FeSe4O10 (space group Pnc2) by r²SCAN+U → 3d orbital population per Fe atom (occupied states) 5.6, VBM-referenced center of mass of the occupied Fe 3d partial DOS -5.96 eV, 4p orbital population per Se atom (occupied states) 2.0, VBM-referenced center of mass of the occupied Se 4p partial DOS -5.02 eV, 2p orbital population per O atom (occupied states) 4.8, VBM-referenced center of mass of the occupied O 2p partial DOS -2.81 eV
Zn3SnSb3 (space group R-3) by r²SCAN+rVV10 → 3d orbital population per Zn atom (occupied states) 10, occupied Zn 3d band center relative to the Fermi level -7.45 eV, 5s orbital population per Sn atom (occupied states) 1.7, occupied Sn 5s band center relative to the Fermi level -6.56 eV, 5p orbital population per Sn atom (occupied states) 2.1, 5s orbital population per Sb atom (occupied states) 1.8
RhAu6Zn12 (space group R-3m) by r²SCAN → 4d orbital population per Rh atom (occupied states) 8.8, occupied Rh 4d band center relative to the Fermi level -2.62 eV, 5d orbital population per Au atom (occupied states) 9.8, occupied Au 5d band center relative to the Fermi level -4.90 eV, 3d orbital population per Zn atom (occupied states) 10, occupied Zn 3d band center relative to the Fermi level -7.66 eV
Hf3Si (space group I4/mmm) by r²SCAN → 5d orbital population per Hf atom (occupied states) 3.1, occupied Hf 5d band center relative to the Fermi level -2.05 eV, 3p orbital population per Si atom (occupied states) 3.0, occupied Si 3p band center relative to the Fermi level -3.42 eV
SrHAt (space group P4/nmm) by r²SCAN+rVV10 → 1s orbital population per H atom (occupied states) 1.7, VBM-referenced center of mass of the occupied H 1s partial DOS -1.88 eV, 6p orbital population per At atom (occupied states) 5.7, VBM-referenced center of mass of the occupied At 6p partial DOS -1.60 eV
BaCu2As2 (space group P4/mmm) by r²SCAN → 5p orbital population per Ba atom (occupied states) 6.0, occupied Ba 5p band center relative to the Fermi level -14.21 eV, 3d orbital population per Cu atom (occupied states) 9.7, occupied Cu 3d band center relative to the Fermi level -3.62 eV, 4s orbital population per As atom (occupied states) 1.8, occupied As 4s band center relative to the Fermi level -11.47 eV
UICl2 (space group Cmcm) by r²SCAN+rVV10 → 6d orbital population per U atom (occupied states) 1.7, 5f orbital population per U atom (occupied states) 3.2, VBM-referenced center of mass of the occupied U 5f partial DOS -0.28 eV, 5p orbital population per I atom (occupied states) 5.2, VBM-referenced center of mass of the occupied I 5p partial DOS -2.97 eV, 3p orbital population per Cl atom (occupied states) 5.3
Sr2FeO4 (space group P2_1/c) by r²SCAN+U → 3d orbital population per Fe atom (occupied states) 5.7, VBM-referenced center of mass of the occupied Fe 3d partial DOS -4.79 eV, 2p orbital population per O atom (occupied states) 5.1, VBM-referenced center of mass of the occupied O 2p partial DOS -2.13 eV
Li2Ca2P6O18·8H2O (space group P-1) by r²SCAN → 1s orbital population per H atom (occupied states) 0.4, VBM-referenced center of mass of the occupied H 1s partial DOS -6.08 eV, 3p orbital population per P atom (occupied states) 1.1, VBM-referenced center of mass of the occupied P 3p partial DOS -5.31 eV, 2p orbital population per O atom (occupied states) 5.0, VBM-referenced center of mass of the occupied O 2p partial DOS -2.74 eV
SnP2 (space group Pa-3) by r²SCAN → 5s orbital population per Sn atom (occupied states) 1.3, occupied Sn 5s band center relative to the Fermi level -8.18 eV, 5p orbital population per Sn atom (occupied states) 2.2, 3p orbital population per P atom (occupied states) 3.6, occupied P 3p band center relative to the Fermi level -3.85 eV
Rb5AuO2Se (space group P4/mmm) by r²SCAN+rVV10 → 4p orbital population per Se atom (occupied states) 5.4, VBM-referenced center of mass of the occupied Se 4p partial DOS -1.17 eV
C9H19ClN2O2S2Si (space group Pc) by r²SCAN+rVV10 → 2p orbital population per N atom (occupied states) 2.9, VBM-referenced center of mass of the occupied N 2p partial DOS -5.15 eV, 1s orbital population per H atom (occupied states) 0.6, VBM-referenced center of mass of the occupied H 1s partial DOS -5.32 eV, 3p orbital population per Si atom (occupied states) 1.5, VBM-referenced center of mass of the occupied Si 3p partial DOS -5.27 eV
Ca4NpN4 (space group C2/m) by r²SCAN → 6d orbital population per Np atom (occupied states) 1.9, VBM-referenced center of mass of the occupied Np 6d partial DOS -3.33 eV, 5f orbital population per Np atom (occupied states) 3.7, VBM-referenced center of mass of the occupied Np 5f partial DOS -1.66 eV, 2p orbital population per N atom (occupied states) 4.3, VBM-referenced center of mass of the occupied N 2p partial DOS -2.56 eV
NaIn(CO3)2 (space group R-3) by r²SCAN → 5s orbital population per In atom (occupied states) 0.5, VBM-referenced center of mass of the occupied In 5s partial DOS -6.46 eV, 5p orbital population per In atom (occupied states) 0.8, VBM-referenced center of mass of the occupied In 5p partial DOS -5.40 eV, 2p orbital population per C atom (occupied states) 1.4, VBM-referenced center of mass of the occupied C 2p partial DOS -5.90 eV
TlInF6 (space group P-31c) by r²SCAN → 5p orbital population per In atom (occupied states) 0.5, VBM-referenced center of mass of the occupied In 5p partial DOS -2.13 eV, 2p orbital population per F atom (occupied states) 5.6, VBM-referenced center of mass of the occupied F 2p partial DOS -1.18 eV
Y2Cu4AlGe3 (space group P-4m2) by r²SCAN → 4d orbital population per Y atom (occupied states) 2.2, occupied Y 4d band center relative to the Fermi level -2.62 eV, 3d orbital population per Cu atom (occupied states) 9.7, occupied Cu 3d band center relative to the Fermi level -3.70 eV, 3p orbital population per Al atom (occupied states) 2.4, occupied Al 3p band center relative to the Fermi level -3.81 eV
C4H8Cd3N6O10S2 (space group P21/c) by r²SCAN+rVV10 → 2p orbital population per N atom (occupied states) 3.6, VBM-referenced center of mass of the occupied N 2p partial DOS -3.70 eV, 1s orbital population per H atom (occupied states) 0.5, VBM-referenced center of mass of the occupied H 1s partial DOS -6.25 eV, 3p orbital population per S atom (occupied states) 1.2, VBM-referenced center of mass of the occupied S 3p partial DOS -5.90 eV
K2LiSbI6 (space group R3) by r²SCAN+rVV10 → 3p orbital population per K atom (occupied states) 6.0, VBM-referenced center of mass of the occupied K 3p partial DOS -13.06 eV, 5s orbital population per Sb atom (occupied states) 2.0, VBM-referenced center of mass of the occupied Sb 5s partial DOS -8.03 eV, 5p orbital population per Sb atom (occupied states) 2.4, 5p orbital population per I atom (occupied states) 5.5
HfZr2Co4As4 (space group Pm) by r²SCAN → 5d orbital population per Hf atom (occupied states) 3.2, occupied Hf 5d band center relative to the Fermi level -3.19 eV, 4d orbital population per Zr atom (occupied states) 3.2, occupied Zr 4d band center relative to the Fermi level -2.96 eV, 3d orbital population per Co atom (occupied states) 7.9, occupied Co 3d band center relative to the Fermi level -2.19 eV
Ru2RhPt6 (space group C2/m) by r²SCAN → 4d orbital population per Ru atom (occupied states) 7.1, occupied Ru 4d band center relative to the Fermi level -3.12 eV, 4d orbital population per Rh atom (occupied states) 8.2, occupied Rh 4d band center relative to the Fermi level -2.83 eV, 5d orbital population per Pt atom (occupied states) 8.9, occupied Pt 5d band center relative to the Fermi level -3.80 eV
NbCuSn (space group Pnma) by r²SCAN → 4d orbital population per Nb atom (occupied states) 4.5, occupied Nb 4d band center relative to the Fermi level -2.22 eV, 3d orbital population per Cu atom (occupied states) 9.7, occupied Cu 3d band center relative to the Fermi level -3.93 eV, 5s orbital population per Sn atom (occupied states) 1.3, occupied Sn 5s band center relative to the Fermi level -8.62 eV
Hf2V4Ga3N3 (space group C2/c) by r²SCAN → 5d orbital population per Hf atom (occupied states) 2.7, occupied Hf 5d band center relative to the Fermi level -3.43 eV, 3d orbital population per V atom (occupied states) 3.8, occupied V 3d band center relative to the Fermi level -2.30 eV, 4s orbital population per Ga atom (occupied states) 1.0, occupied Ga 4s band center relative to the Fermi level -7.24 eV
Sr2YGaCr2O7 (space group Ima2) by r²SCAN+U → 4d orbital population per Y atom (occupied states) 1.3, VBM-referenced center of mass of the occupied Y 4d partial DOS -4.05 eV, 4s orbital population per Ga atom (occupied states) 0.5, VBM-referenced center of mass of the occupied Ga 4s partial DOS -6.90 eV, 4p orbital population per Ga atom (occupied states) 0.8, VBM-referenced center of mass of the occupied Ga 4p partial DOS -4.56 eV
La3NbSb5 (space group P6_3/mcm) by r²SCAN+rVV10 → 5d orbital population per La atom (occupied states) 2.2, 4f orbital population per La atom (occupied states) 0.2, occupied La 4f band center relative to the Fermi level -1.58 eV, 4d orbital population per Nb atom (occupied states) 4.2, occupied Nb 4d band center relative to the Fermi level -2.70 eV, 5s orbital population per Sb atom (occupied states) 1.5
Pd3Sn2Se2 (space group R-3m) by r²SCAN → 4d orbital population per Pd atom (occupied states) 9.2, occupied Pd 4d band center relative to the Fermi level -3.18 eV, 5s orbital population per Sn atom (occupied states) 1.7, occupied Sn 5s band center relative to the Fermi level -6.73 eV, 5p orbital population per Sn atom (occupied states) 2.1, occupied Sn 5p band center relative to the Fermi level -3.55 eV
RbGaAl2Br8 (space group R-3) by r²SCAN+rVV10 → 4p orbital population per Br atom (occupied states) 5.4, VBM-referenced center of mass of the occupied Br 4p partial DOS -1.96 eV
La3AgAl (space group C2/m) by r²SCAN → 5d orbital population per La atom (occupied states) 2.3, occupied La 5d band center relative to the Fermi level -1.40 eV, 4f orbital population per La atom (occupied states) 0.1, occupied La 4f band center relative to the Fermi level -1.00 eV, 4d orbital population per Ag atom (occupied states) 9.7, occupied Ag 4d band center relative to the Fermi level -5.05 eV
Sc2Se3 (space group Immm) by r²SCAN → 3d orbital population per Sc atom (occupied states) 1.6, 4p orbital population per Se atom (occupied states) 4.7, VBM-referenced center of mass of the occupied Se 4p partial DOS -2.39 eV
Li3Sc3ZrS8 (space group R-3m) by r²SCAN → 3d orbital population per Sc atom (occupied states) 1.6, 4d orbital population per Zr atom (occupied states) 2.6, 3p orbital population per S atom (occupied states) 4.9, VBM-referenced center of mass of the occupied S 3p partial DOS -2.13 eV
BaCuSi2 (space group Pmmn) by r²SCAN → 5p orbital population per Ba atom (occupied states) 5.9, occupied Ba 5p band center relative to the Fermi level -13.91 eV, 3d orbital population per Cu atom (occupied states) 9.7, occupied Cu 3d band center relative to the Fermi level -4.30 eV, 3p orbital population per Si atom (occupied states) 3.3, occupied Si 3p band center relative to the Fermi level -3.57 eV
CsBa2Ni2H11 (space group I4/mmm) by r²SCAN → 5p orbital population per Cs atom (occupied states) 6.0, VBM-referenced center of mass of the occupied Cs 5p partial DOS -9.45 eV, 5p orbital population per Ba atom (occupied states) 6.0, VBM-referenced center of mass of the occupied Ba 5p partial DOS -13.53 eV, 3d orbital population per Ni atom (occupied states) 8.7, VBM-referenced center of mass of the occupied Ni 3d partial DOS -2.78 eV
BiGaV2O8 (space group P-3m1) by r²SCAN → 4p orbital population per Ga atom (occupied states) 0.7, VBM-referenced center of mass of the occupied Ga 4p partial DOS -4.24 eV, 3d orbital population per V atom (occupied states) 2.9, VBM-referenced center of mass of the occupied V 3d partial DOS -3.19 eV, 2p orbital population per O atom (occupied states) 4.8, VBM-referenced center of mass of the occupied O 2p partial DOS -2.34 eV